{"formula": "MgBi2Te4", "sg": "R-3m", "case": "+1.2% shear strain between [0001] and [1-100]", "xc": "GFN1-xTB (tight binding)", "softest optical mode frequency at q = 0 (negative if unstable) [1/cm]": 24.54}
{"formula": "TiAl3-type Pd3In", "case": "+2.25% uniaxial strain along [110]", "xc": "HSE06", "softest optical mode frequency at q = 0 (negative if unstable) [1/cm]": 132.5}
{"formula": "Al2Se5", "sg": "C2/m", "case": "-2% uniaxial strain along [010]", "xc": "r2SCAN+D3(BJ)", "softest optical mode frequency at q = 0 (negative if unstable) [1/cm]": -33.20}
{"formula": "InRhTe2", "sg": "R-3m", "xc": "MACE-MPA-0 (machine-learned potential)", "softest optical mode frequency at q = 0 (negative if unstable) [1/cm]": 10.59}
{"formula": "SbSO", "sg": "I4/mmm", "case": "-2% uniaxial strain along [110]", "xc": "r2SCAN", "softest optical mode frequency at q = 0 (negative if unstable) [1/cm]": -97.62}
{"formula": "Zr2VAu", "sg": "P4/mmm", "xc": "MACE-MPA-0 (machine-learned potential)", "softest optical mode frequency at q = 0 (negative if unstable) [1/cm]": 85.44}
{"formula": "BaSrHgSb2", "sg": "Cmc2_1", "xc": "PET-OMat-S (machine-learned potential)", "softest optical mode frequency at q = 0 (negative if unstable) [1/cm]": 30.98}
{"formula": "Nb4Se3S5", "sg": "Cm", "xc": "r2SCAN+D3(BJ)", "softest optical mode frequency at q = 0 (negative if unstable) [1/cm]": 116.3}
{"formula": "alpha-ThSi2-type lanthanum digermanide", "xc": "MACE-MPA-0 (machine-learned potential)", "softest optical mode frequency at q = 0 (negative if unstable) [1/cm]": 44.05}
{"formula": "Na2InYI6", "sg": "R3", "case": "on the lattice of Na2InBiI6", "xc": "HSE06", "softest optical mode frequency at q = 0 (negative if unstable) [1/cm]": 30.64}
{"formula": "MoCo", "sg": "Pmma", "xc": "HSE06", "softest optical mode frequency at q = 0 (negative if unstable) [1/cm]": 47.54}
{"formula": "SrGaP", "sg": "P4/nmm", "xc": "r2SCAN", "softest optical mode frequency at q = 0 (negative if unstable) [1/cm]": -62.63}